Simulation summary

Ta2Mn3Ru [P63/mmc] by r²SCAN => net magnetic moment 0.0 μB per atom